Simulation summary

1. monoclinic strontium disulfide [C2/c]: r2SCAN+rVV10 principal EFG component V_zz at the Sr site -1.35 ×10²¹ V/m², EFG asymmetry parameter η at the Sr site 0.27, Sr quadrupolar coupling constant C_Q (absolute value) 9.96 MHz, highest-frequency Sr NQR line 1.65 MHz, principal EFG component V_zz at the S site 26.9 ×10²¹ V/m², EFG asymmetry parameter η at the S site 0.08
2. trigonal thallium titanium fluoride Tl2TiF6 [P-3m1], p-type conduction: r2SCAN with spin–orbit coupling thermopower S with 1e+18 carriers/cm³ at 600 K 803 μV K⁻¹, thermopower S with 1e+19 carriers/cm³ at 600 K 605 μV K⁻¹, thermopower S with 1e+20 carriers/cm³ at 600 K 407 μV K⁻¹, thermopower S with 1e+21 carriers/cm³ at 600 K 213 μV K⁻¹
3. Ta6GaSb [Pm-3]: DFT (r2SCAN) shear modulus G 54.1 GPa, Young's modulus of elasticity 149 GPa, Poisson coefficient 0.37, density ρ 14.9 g/cm^3, hydrostatic bulk modulus 195 GPa, A_U 0.91
4. monoclinic SnZnCu2S2Se2 [C2]: MACE-MPA-0 (machine-learned potential) formation energy -0.43 eV/atom
5. monoclinic tantalum titanium silicide TaTiSi2 [P21/m], periodic 4/4 multilayer: DFT-LDA density of states within about 0.4 eV of the Fermi energy 0.514 states/eV per atom
6. orthorhombic calcium iron nitride Ca3Fe2N4 [Imm2]: DFT (r2SCAN) stiffness coefficient c44 31.7 GPa, stiffness coefficient c55 20.9 GPa, stiffness coefficient c66 33.8 GPa
7. tetragonal beryllium palladium oxide Be2PdO3 [P42/mmc], temperature: 300: DFT (r2SCAN) largest principal value of the r2SCAN BTE lattice thermal conductivity tensor at room temperature 103.62 W/m-K, lattice contribution to the thermal conductivity at room temperature (directional average, single isotope per element, r2SCAN + BTE) 87.69 W/m-K, r2SCAN BTE 4ph share of heat-carrying phonon scattering at room temperature 2.9 %, phonon mean free path at 50% cumulative lattice thermal conductivity at room temperature (BTE, r2SCAN) 70.4 nm, lattice thermal conductivity along the a axis at room temperature from the Boltzmann transport equation with r2SCAN 103.62 W/m-K, lattice thermal conductivity along the b axis at room temperature (BTE, r2SCAN) 103.62 W/m-K
8. rhombohedral lanthanum zinc tin oxide La2ZnSnO6 [R-3]: DFT (r2SCAN) (remark: has imaginary modes) most imaginary phonon frequency -30 cm⁻¹, highest lattice vibrational frequency 668 cm⁻¹
9. Fm-3m Au(111) on Cmcm Zr3AlN(001): r2SCAN+rVV10 interface separation energy 3.28 J/m2, shortest film–substrate distance 2.44 Å, ΔΦ (film relative to the substrate) 1.36 eV
10. orthorhombic titanium niobium boride Ti2NbB4 [Immm]: PET-MAD-S 1.6 (machine-learned potential) (remark: without LO-TO splitting) top zone-centre optical mode 755 cm⁻¹
11. (100)-oriented monoclinic lutetium zinc oxide Lu2ZnO4 surface [C2/m], O termination above O and Lu: DFT (r2SCAN) γ_surf 0.75 J/m2
12. tetragonal Ir-Ni-Cu-Al compound IrNiCuAl3 [P4mm]: DFT (r2SCAN) (remark: without LO-TO splitting) top zone-centre optical mode 408 cm⁻¹
13. rhombohedral rubidium cerium holmium selenide Rb3CeHo3Se8 [R-3m]: r2SCAN+rVV10 ab-plane hole mass 0.73 mₑ, hole eff. mass (c direction) 11 mₑ
14. alpha-arsenic telluride: DD-r2SCANH calculated min. direct gap 0.705 eV; vs observed: band gap = 1.0 eV (monoclinic, 0 K)
15. monoclinic rubidium lanthanum yttrium oxide Rb2LaYO4 [P2/m]: TASK calculated energy gap 4.93 eV
16. triclinic MgCo2P2O8F2 [P-1]: hybrid DFT (HSE06) largest magnitude of the magnetisation integrated over one Co-centred atomic sphere 3.12 μB, largest magnitude of the magnetisation integrated over one O-centred atomic sphere 0.13 μB
17. trigonal cesium hexafluorozirconate [P-3m1]: DFT (PBEsol) lowest optical phonon frequency at Γ (imaginary shown as negative) 50.57 cm⁻¹, ε_∞ (isotropic average) 2.369, long-wavelength refractive index n_∞ averaged over polarisation directions 1.539, extraordinary minus ordinary refractive index -0.027
18. cubic U-Co-Zn compound UCo2Zn20 [Fd-3m]: DFT (r2SCAN) occupation n_3d per Zn atom 10, normalized first moment of the occupied Zn 3d projected density of states about E_F -7.59 eV
19. BaCu4S4 [I4/m]: DFT (r2SCAN) unscreened free-carrier plasma energy ħω_p 2.42 eV, smallest principal value of unscreened ħω_p 1.92 eV, lowest volume plasmon energy E_p 1.73 eV, extent of the optically clear region above the plasmon energy 0.00 eV, α_s (opaque sample) 67 %, luminous transmittance of a 10 nm thick film 83 %
20. tetragonal SrGeP2 [I-42d]: DFT (r2SCAN) ab-plane hole mass 0.59 mₑ, hole eff. mass (c direction) 0.24 mₑ
21. monoclinic Ba2RbP5O15 [Pc], geometry optimized with r2SCAN: r2SCAN0 calculated smallest valence-to-conduction band separation at the same k-point 8.27 eV
22. Ca2CuGa7 [P4mm]: DFT (r2SCAN) Ca 3d projected DOS at the Fermi level (states/eV per Ca atom) 0.17, Cu 3d projected DOS at the Fermi level (states/eV per Cu atom) 0.059, Ga 4s projected DOS at the Fermi level (states/eV per Ga atom) 0.035, Ga 4p projected DOS at the Fermi level (states/eV per Ga atom) 0.18
23. (010)-oriented orthorhombic Ca-Mg-Ni-In compound CaMgNi2In4 surface [Amm2], 8.4 Å thick film: hybrid DFT (HSE06) calculated energy gap 0.00 eV
24. monoclinic Cm5Ru2O12 [C2/m]: DFT (r2SCAN) net magnetisation 0.00 μB per formula unit
25. monoclinic Co-Ni-Pt compound Co2Ni2Pt3 [C2/m]: DFT (r2SCAN) magnetic moment per atom 0.94 μB per atom
26. orthorhombic C3H4N6O4 [Pna21]: r2SCAN+rVV10 hole eff. mass (c direction) 2.3 mₑ, m_h* (∥ a) 7.7 mₑ, hole effective mass along the b axis 14 mₑ
27. amorphous ZrSiO4, interstitial Cl, mean over sites: hybrid DFT (HSE06) (remark: this method missed its lab check; a learned potential made the glass) unrelaxed charge transition level from E_VBM, 0 → -1 in the 0 geometry 3.73 eV, E_c − E_vert(0→-1) 1.84 eV
28. trigonal barium strontium sulfide BaSr2S3 [P-3m1]: r2SCAN+rVV10 occupation n_5p per Ba atom 6.0, centroid of the occupied Ba 5p PDOS (E_VBM = 0) -11.57 eV, occupation n_3p per S atom 5.5, centroid of the occupied S 3p PDOS (E_VBM = 0) -0.98 eV
29. monoclinic TiCsTeSe [Cc]: r2SCAN+rVV10 (remark: doubtful) average electron effective mass 1.81 mₑ
30. MoNi2 [I4/mmm], (001) surface, 21.5 Å film: r2SCAN+rVV10 (remark: doubtful: it includes the strain energy of another functional's geometry) γ_surf 2.72 J/m2
31. YAl2Ge [P4/mmm]: DFT (r2SCAN) ε_2^inter(0.5 eV) 99, ε_2^inter(0.75 eV) 82, ε_2^inter(1 eV) 42, ε_2^inter(1.25 eV) 28, ε_2^inter(1.5 eV) 26, ε_2^inter(2 eV) 23
32. cubic bismuth dioxide [Fm-3m]: RPA@r2SCAN energy difference ΔE vs. the rutile-type polymorph 69.71 meV per atom